{"formula": "Ni3Ga4", "sg": "#230", "xc": "r²SCAN", "colour parameter L*": 73, "CIELAB a*": 3, "yellowness (b*)": 2, "C* (CIELAB color)": 4}
{"formula": "MgPt7Sb2P2", "sg": "I4/mmm", "xc": "r²SCAN", "colour parameter L*": 83, "CIELAB a*": -3, "yellowness (b*)": 1, "C* (CIELAB color)": 3}